* Zr<sub>3</sub>WN<sub>6</sub> in Ia-3: r2SCAN+rVV10 ΔE<sub>f</sub> -1.45 eV/atom
* BaIn<sub>2</sub>P<sub>2</sub> in P2<sub>1</sub>/m: r2SCAN+rVV10 ΔE<sub>f</sub> -0.77 eV/atom
* TeSO<sub>4</sub> in Ima2: WC (remark: doubtful: it includes the strain energy of another functional's geometry) ΔE<sub>f</sub> -1.02 eV/atom
* Sr3V2O8 in R-3m: r2SCAN meta-GGA ΔE<sub>f</sub> -3.13 eV/atom
* CeB<sub>6</sub> in Pm-3m: revPBE ΔE<sub>f</sub> -0.52 eV/atom [lab value: formation enthalpy = -81 kcal/mol (298 K)]
* Sr<sub>2</sub>VCl<sub>6</sub> in P2<sub>1</sub>/c: r2SCAN+U+rVV10 ΔE<sub>f</sub> -2.44 eV/atom
* Ti2WO6 in P-31m: r2SCAN+U ΔE<sub>f</sub> -2.81 eV/atom
* TaIrSn in F-43m: HSE06 hybrid DFT ΔE<sub>f</sub> -0.73 eV/atom
* TaCr<sub>5</sub> in Cmmm: r2SCAN meta-GGA (remark: doubtful: a missing or small moment may come from starting with too little spin, or none) ΔE<sub>f</sub> 0.29 eV/atom
* Pd<sub>4</sub>Ag<sub>2</sub>ZnCd in P4/mmm: DFT-LDA ΔE<sub>f</sub> -0.28 eV/atom
* Nb<sub>3</sub>TeI<sub>7</sub> in P3m1: r2SCAN+rVV10 (remark: doubtful: it includes the strain energy of another functional's geometry) ΔE<sub>f</sub> -0.92 eV/atom
* NaDySSe in R3m: r2SCAN meta-GGA ΔE<sub>f</sub> -1.97 eV/atom